When SiAlZrO<sub>x</sub>N<sub>y</sub> glass (Si:Al:Zr = 70:22:8, O:N = 56:44) is calculated with r2SCAN+rVV10 (remark: a learned potential made the glass), the electronic contribution to the dielectric constant is 3.38 and the relative permittivity ε<sub>r</sub> (static) is 8.46.

We ran HSE06 hybrid DFT on ordered Hg<sub>0.2</sub>Mg<sub>0.8</sub>Se<sub>0.4</sub>Te<sub>0.6</sub> (R3m) (uniaxial strain ε = +1.6% along [11-20]) and found that its calculated band gap E<sub>g</sub> is 1.5 eV.

When La<sub>5</sub>Ru<sub>2</sub>Ga intermetallic (I4/mcm) is calculated with r2SCAN meta-GGA, the nearest-neighbour bond length d(La–Ru) is 2.86 Å and the nearest-neighbour bond length d(La–Ga) is 3.38 Å.

When a (0 6 1)-oriented surface of HfCd intermetallic (Cmcm) is calculated with DFT (PBEsol), the work function Φ is 3.9 eV.